[r2SCAN+rVV10] Th3Sb4(110) (I-43d) on Rb2PtCl6(110) (Fm-3m): work of separation = 1.02 J/m², shortest distance across = 2.73 Å, interface dipole = -1.17 eV
[r2SCAN+rVV10] Ir(111) on MgCO3(10−14) (calcite structure) (remark: this method failed a lab check: a work of adhesion's change between two substrates): work of separation = 0.570 J/m², work of adhesion (at most twice the metal's surface energy) = 0.565 J/m², contact angle = 144 degrees
[r2SCAN+rVV10] Ga2O3(11−20) (corundum type)–Sn(100) interface (remark: this method failed a lab check: a work of adhesion's change between two substrates): work of separation = 0.64 J/m², work of adhesion (at most twice the metal's surface energy) = 0.64 J/m², contact angle = 86 degrees
[r2SCAN+rVV10] P63/mmc AgCoO2(0001) on Pbca HfO2(011): work of separation = 1.16 J/m², shortest distance across = 2.09 Å, interface dipole = 1.21 eV
[r2SCAN+rVV10] Sn(100) (I41/amd) on MnSb(10-10) (P63/mmc): work of separation = 0.96 J/m², shortest distance across = 2.73 Å, contact potential = -0.62 eV
[r2SCAN+rVV10] SrCl2(111) (Fm-3m) on PbS(111) (Fm-3m): work of separation = 0.180 J/m², shortest distance across = 3.44 Å, interface dipole = 0.206 eV
[r2SCAN+rVV10] La2BiO2(101) (I4/mmm) on RbLaO2(10-14) (R-3m) (remark: this method failed a lab check: work of separation): work of separation = 0.787 J/m²
[r2SCAN+rVV10] I4/mmm Ca2ZnN2(001) on P63/mmc MoTe2(0001): work of separation = 0.51 J/m², shortest distance across = 3.30 Å, interface dipole = -1.96 eV
[r2SCAN+rVV10] Fm-3m Co(100) on Pm-3m YMg(100): work of separation = 2.98 J/m², shortest distance across = 2.58 Å, contact potential = 1.54 eV
[r2SCAN+rVV10] PbS(111) (Fm-3m) on FeP2(010) (Pnnm): work of separation = 0.426 J/m², shortest distance across = 2.84 Å, interface dipole = -1.20 eV
[r2SCAN+rVV10] NaAlF4(010) (Cmcm) on InP(110) (F-43m): work of separation = 0.204 J/m², shortest distance across = 3.05 Å, interface dipole = -0.394 eV
[r2SCAN+rVV10] TiO2(112) (I41/amd) on SrMnO3(100) (Pm-3m): work of separation = 1.96 J/m², shortest distance across = 1.80 Å, interface dipole = 0.304 eV
[r2SCAN+rVV10] Rb2PtCl6(111) (Fm-3m) on Fe3Al2Si3(001) (P-1): work of separation = 1.18 J/m², shortest distance across = 2.22 Å, interface dipole = 0.76 eV
[r2SCAN+rVV10] MoTe2(0001) (P63/mmc) on HfO2(101) (P42/nmc): work of separation = 0.525 J/m², shortest distance across = 3.25 Å, interface dipole = -0.590 eV
[r2SCAN+rVV10] PaAs(100) (Fm-3m) on Cs(100) (Im-3m): work of separation = 0.401 J/m², shortest distance across = 3.51 Å, contact potential = 1.26 eV
[r2SCAN+rVV10] I41/amd YSi2(103) on F-43m BP(110) (remark: this method failed a lab check: work of separation): work of separation = 1.60 J/m²